{"formula": "Fe2BeB2", "sg": "P4/mbm", "xc": "r2SCAN meta-GGA", "conventional cell volume (10 atoms) [Å³]": 78.30}
{"formula": "ScGaO3", "sg": "C2/m", "xc": "GGA-PBE", "conventional cell volume (Z = 4) [Å³]": 226.3}
{"formula": "WHfO4", "sg": "Pmmm", "xc": "GGA-PBE", "conventional cell volume (12 atoms) [Å³]": 146.3, "volume per atom [Å³]": 12.19}
{"formula": "cubic perovskite CsCdF3", "xc": "DFT-LDA", "conventional cell volume (5 atoms) [Å³]": 84.22, "volume per atom [Å³]": 16.84}
{"formula": "Hf2C", "sg": "P-3m1", "xc": "r2SCAN meta-GGA", "conventional cell volume (3 atoms) [Å³]": 49.39}
{"formula": "TiMoBe4", "sg": "F-43m", "xc": "GGA-PBEsol", "conventional cell volume [Å³]": 250.3, "number of atoms in the cell": 24}
{"formula": "Y4CoTe3", "sg": "Cmmm", "xc": "SevenNet-l3i5 (machine-learned potential)", "conventional cell volume (16 atoms) [Å³]": 453.8}
{"formula": "ScSe3", "sg": "Cmcm", "xc": "optB86b-vdW", "conventional cell volume [Å³]": 338.1, "number of atoms in the cell": 16}
{"formula": "CdIn2SiO6", "sg": "R3", "xc": "PET-OMAD-S (machine-learned potential)", "conventional cell volume (hexagonal axes) [Å³]": 344.8, "number of atoms in the cell": 30}
{"formula": "Zn8Ge3SiO16", "sg": "P-4", "xc": "r2SCAN meta-GGA", "conventional cell volume [Å³]": 332.1, "number of atoms in the cell": 28}
{"formula": "TaMoCo2", "sg": "Cmmm", "xc": "PET-OMat-S (machine-learned potential)", "conventional cell volume [Å³]": 108.1, "number of formula units Z": 2}
{"formula": "Zn(OH)I", "sg": "Cc", "xc": "r2SCAN+rVV10", "conventional cell volume (Z = 4) [Å³]": 343.8}
{"formula": "TaSi4C5", "sg": "P3m1", "xc": "GFN1-xTB (tight binding)", "conventional cell volume [Å³]": 117.8, "number of atoms in the cell": 10}
{"formula": "TiGeTe4", "sg": "Cmc21", "xc": "r2SCAN+rVV10", "conventional cell volume (24 atoms) [Å³]": 681.6}
{"formula": "cubic K3Sb", "sg": "Fm-3m", "xc": "DFT-LDA", "conventional cell volume [Å³]": 551.7, "number of atoms in the cell": 16}
{"formula": "NiMnCl4", "sg": "Fdd2", "xc": "r2SCAN+U", "conventional cell volume [Å³]": 1004, "number of atoms in the cell": 48, "volume per atom [Å³]": 20.91}
{"formula": "Ru2CoSi", "sg": "F-43m", "xc": "GGA-PBEsol", "conventional cell volume (Z = 4) [Å³]": 199.6}
{"formula": "ZrNF", "sg": "P21/c", "xc": "HSE06 hybrid DFT", "conventional cell volume [Å³]": 151.3, "number of atoms in the cell": 12}
{"formula": "SnSi4C3Ge2", "sg": "R3m", "xc": "WC", "conventional cell volume (hexagonal axes, 30 atoms) [Å³]": 466.2}
{"formula": "D022 VPt3", "xc": "GGA-PBE", "remark": "not the ground state", "conventional cell volume (8 atoms) [Å³]": 119.6, "volume per atom [Å³]": 14.95}
{"formula": "Ni4PtAl5", "sg": "P4/mmm", "xc": "HSE06 hybrid DFT", "conventional cell volume [Å³]": 122.9, "number of formula units Z": 1, "volume per atom [Å³]": 12.29}
{"formula": "Zr3Sn", "sg": "Fm-3m", "xc": "GGA-PBEsol", "conventional cell volume (Z = 4) [Å³]": 341.7, "volume per atom [Å³]": 21.36}
{"formula": "BeVMn", "sg": "Ama2", "xc": "GGA-PBEsol", "conventional cell volume (24 atoms) [Å³]": 249.9}
{"formula": "WMoSeTe3", "sg": "Imm2", "xc": "rev-vdW-DF2", "conventional cell volume [Å³]": 581.5, "number of formula units Z": 4}